C6H7Br2NO (P21/c) / r2SCAN+rVV10 shifted to the HSE06 gap / direct optical absorption onset E_onset at 1 μm⁻¹ 5.39 eV / theoretical E_onset − E_g 0.26 eV / direct optical absorption onset E_onset at 10 μm⁻¹ 6.08 eV / direct absorption coefficient at 589 nm 0.00 per μm / limiting efficiency of a 0.5-micrometre-thick solar cell based on the direct absorption spectrum 0.0 %
divanadium pentasulfide (V2S5) (Fdd2, no. 43) / DFT-r2SCAN / magnetic moment per atom 0.00 μB/atom
Rb4In4Po3Te (Cm, no. 8) / PET-MAD-S 1.6 (machine-learned potential) / incompressibility 19 GPa
CaNp4O12 (C2/m, no. 12) / DFT-r2SCAN / theoretical direct band gap 0.80 eV / theoretical band-gap energy (incl. SOC) 0.37 eV
ScTiNi (Pnma) / DFT (LDA) / electronic density of states near the Fermi level (within about 0.4 eV) 0.845 states/eV per atom
KTiPSe5 (C2/m, no. 12) / HSE06 with spin–orbit coupling / relaxation-time-normalized electrical conductivity of the undoped crystal along its most conductive axis at 900 K 0.00080 ×10¹⁸ per Ω m s / second-largest principal value of intrinsic σ/τ at 900 K 0.00033 ×10¹⁸ per Ω m s / σ/τ (no doping, third principal direction, T = 900 K) 0.00012 ×10¹⁸ per Ω m s
TaAgAu4 (P4/mmm, no. 123) / DFT-r2SCAN / unscreened Drude plasma energy 6.01 eV / lowest of the three principal unscreened plasma energies 4.69 eV / lowest plasmon frequency 11.17 eV / −Re(ε)/Im(ε) at a wavelength of 633 nm 1.0 / absorptance averaged over the solar spectrum in the opaque limit 31 % / luminous transmittance T_lum for a 10 nm thin film 35 %
titanium tetrafluoride (TiF4) (I4/mmm, no. 139) / DFT-HSE06 / theoretical direct band gap 5.05 eV / theoretical band-gap energy (incl. SOC) 5.01 eV
MgW6O12 (R-3), (21-31) surface / DFT-r2SCAN / work function φ 5.01 eV
Li3TlGa2O6 (Cmc21, no. 36) / r2SCAN+rVV10 / volume 11.2 A^3/atom
ordered Fr2Se0.5S2.5 (Cm, no. 8) / DFT-r2SCAN / volume 37.4 A^3/atom
ordered In0.5Ga0.5N (I-42d, no. 122) / r2SCAN with spin–orbit coupling (remark: The undoped crystal's own electrons and holes change the coefficient by 10 μV/K or more up to 10¹⁹ per cm³ at 900 K, and the second set's often at heavier doping and lower temperature too. Those values hang on the gap, and on giving electrons and holes the same relaxation time. r2SCAN usually makes a gap too narrow. HSE06 gives these bands a gap of 1.50 eV) / intrinsic thermopower at 600 K -492 μV/K / intrinsic thermopower at 900 K -307 μV/K
Mo2Co3Ir3 (P-6m2) / DFT-r2SCAN / Re ε_r at 633 nm wavelength 13 / imaginary dielectric function ε_2(633 nm) 51
scheelite-type calcium tungsten oxide, (101) face, top layer CaO, then O, from the bulk band edges / DFT-r2SCAN / surface IP 6.43 eV
Sr2ScSbO6 (I4/m, no. 87) / DFT-r2SCAN / density-of-states mass of conduction electrons 0.97 m_e / effective density of states in the conduction band at room temperature 2.4e+19 per cm³ / spacing of the two lowest CBs 1.18 eV / effective mass of holes 2.0 m_e / hole density-of-states effective mass 8.1 m_e / 300 K effective density of valence-band states N_V 5.7e+20 per cm³
AgBiP2Se6 (R-3) / r2SCAN+rVV10 / minimum phosphorus–selenium bond distance d_min 2.19 Å / minimum silver–selenium bond distance d_min 2.77 Å / minimum bismuth–selenium bond distance d_min 2.95 Å
Fm-3m Co2FeAl (110)/P-6m2 LiPd (10-10) interface / r2SCAN+rVV10 / work of separation W_sep 3.83 J m⁻² / shortest nearest-neighbour distance across the interface 2.51 Å / junction contact potential 0.23 eV
HfNb2Mo (Immm) / DFT-r2SCAN / unscreened Drude plasma energy 6.01 eV / lowest of the three principal unscreened plasma energies 5.31 eV / lowest plasmon frequency 10.44 eV / −Re(ε)/Im(ε) at a wavelength of 633 nm 0.03 / absorptance averaged over the solar spectrum in the opaque limit 36 % / luminous transmittance T_lum for a 10 nm thin film 20 %
P63/mmc Mg(0001) on P63/mmc LiO(11-20), fit 3 / r2SCAN+rVV10 (remark: this method failed a lab check: work of separation) / work of separation W_sep 7.40 J m⁻²
AgRu2V3O12 (P-1), gap: own, wavelength: 248, period: 100, width: 30, height: 150 / r2SCAN+U, with independent particles / real part of the film's complex refractive index at 248 nm 2.06 / film k at 248 nm 1.19
Pa-3 PdAs2(111) on P63/mmc BN(0001) / r2SCAN+rVV10 / shortest nearest-neighbour distance across the interface 2.62 Å / interface dipole 1.25 eV
Fm-3m Ag(111) on C2/m NiPS3(001) / r2SCAN+rVV10 (remark: this method failed a lab check: work of separation) / work of separation W_sep 0.611 J m⁻²
Hg12Cd11BO24 (C2/m, no. 12) / DFT-r2SCAN / formation enthalpy -0.81 eV atom⁻¹
fluorite calcium fluoride, H_i–V_Ca complex / DFT-HSE06 (remark: the host may rearrange around v_Ca–H_i(+1)) / total spin moment for q = +1 0 Bohr magnetons